Task: estimate the r2SCAN meta-GGA result for W4Fe2C (space group Fd-3m).
Answer: plasma frequency 3.06 eV, rms Fermi velocity 2.89 ×10⁵ m/s, resistivity times mean free path 17.6 ×10⁻¹⁶ Ω m² and spin polarisation of current 40 %

Q: What does r2SCAN meta-GGA give for ScNi6Sn6 (space group P6/mmm)?
A: The plasma frequency is 3.00 eV, the rms Fermi velocity is 3.69 ×10⁵ m/s, the resistivity times mean free path is 22.0 ×10⁻¹⁶ Ω m², the lowest plasma frequency is 2.71 eV, the highest plasma frequency is 3.53 eV and the resistivity times mean free path along best axis is 18.9 ×10⁻¹⁶ Ω m².

Task: estimate the r2SCAN meta-GGA result for SrIn4 (space group Cmcm).
Answer: plasma frequency 5.58 eV, rms Fermi velocity 8.61 ×10⁵ m/s, resistivity times mean free path 14.3 ×10⁻¹⁶ Ω m², lowest plasma frequency 4.85 eV, highest plasma frequency 6.22 eV and resistivity times mean free path along best axis 12.0 ×10⁻¹⁶ Ω m²

Task: estimate the r2SCAN meta-GGA result for Nb4Ge2C (space group Pbam).
Answer: plasma frequency 3.00 eV, rms Fermi velocity 3.32 ×10⁵ m/s, resistivity times mean free path 21.6 ×10⁻¹⁶ Ω m², lowest plasma frequency 2.60 eV, highest plasma frequency 3.56 eV and resistivity times mean free path along best axis 18.5 ×10⁻¹⁶ Ω m²

Task: estimate the r2SCAN meta-GGA result for HfVB3 (space group Cmcm).
Answer: plasma frequency 3.34 eV, rms Fermi velocity 4.64 ×10⁵ m/s, resistivity times mean free path 22.6 ×10⁻¹⁶ Ω m², lowest plasma frequency 3.15 eV, highest plasma frequency 3.61 eV and resistivity times mean free path along best axis 18.4 ×10⁻¹⁶ Ω m²

Task: estimate the r2SCAN meta-GGA result for YMnCo3B (space group P6/mmm).
Answer: plasma frequency 2.04 eV, rms Fermi velocity 1.85 ×10⁵ m/s, resistivity times mean free path 24.9 ×10⁻¹⁶ Ω m², lowest plasma frequency 2.00 eV, highest plasma frequency 2.12 eV and resistivity times mean free path along best axis 23.6 ×10⁻¹⁶ Ω m²

Task: estimate the r2SCAN meta-GGA result for ordered Hf0.5Zr0.5Ir (space group Cmcm).
Answer: plasma frequency 4.14 eV, rms Fermi velocity 6.13 ×10⁵ m/s, resistivity times mean free path 18.3 ×10⁻¹⁶ Ω m², lowest plasma frequency 2.18 eV, highest plasma frequency 5.74 eV and resistivity times mean free path along best axis 10.3 ×10⁻¹⁶ Ω m²

Task: estimate the r2SCAN meta-GGA result for SrZn4Si3 (space group P4/mmm).
Answer: plasma frequency 3.71 eV, rms Fermi velocity 6.46 ×10⁵ m/s, resistivity times mean free path 25.7 ×10⁻¹⁶ Ω m², lowest plasma frequency 3.46 eV, highest plasma frequency 3.83 eV and resistivity times mean free path along best axis 25.3 ×10⁻¹⁶ Ω m²

Task: estimate the r2SCAN meta-GGA result for LaScNi2Sn2 (space group P-3m1).
Answer: plasma frequency 3.68 eV, rms Fermi velocity 5.17 ×10⁵ m/s, resistivity times mean free path 19.3 ×10⁻¹⁶ Ω m², lowest plasma frequency 3.39 eV, highest plasma frequency 3.81 eV and resistivity times mean free path along best axis 18.3 ×10⁻¹⁶ Ω m²

Task: estimate the r2SCAN meta-GGA result for Ca2Rh4Sn3Ge (space group P-4m2).
Answer: plasma frequency 3.78 eV, rms Fermi velocity 4.94 ×10⁵ m/s, resistivity times mean free path 18.1 ×10⁻¹⁶ Ω m², lowest plasma frequency 2.38 eV, highest plasma frequency 4.31 eV and resistivity times mean free path along best axis 14.2 ×10⁻¹⁶ Ω m²

Task: estimate the r2SCAN meta-GGA result for La2Pd3PtSn4 (space group P-4m2).
Answer: plasma frequency 4.65 eV, rms Fermi velocity 5.87 ×10⁵ m/s, resistivity times mean free path 14.0 ×10⁻¹⁶ Ω m², lowest plasma frequency 3.79 eV, highest plasma frequency 5.02 eV and resistivity times mean free path along best axis 12.1 ×10⁻¹⁶ Ω m²

Task: estimate the r2SCAN meta-GGA result for La6CS5 (space group C2/m).
Answer: plasma frequency 3.86 eV, rms Fermi velocity 5.80 ×10⁵ m/s, resistivity times mean free path 20.2 ×10⁻¹⁶ Ω m², lowest plasma frequency 3.70 eV, highest plasma frequency 3.94 eV and resistivity times mean free path along best axis 19.2 ×10⁻¹⁶ Ω m²